First-principles data

Within PBEsol+DMFT, TaTi3Co12 (space group Immm) is found to have an electronic heat capacity coefficient γ of 130.70 mJ/(mol K²). Within PBEsol+DMFT, Sc2Nb2O7 (space group C2/m) is found to have an electronic heat capacity coefficient γ of 18.50 mJ/(mol K²).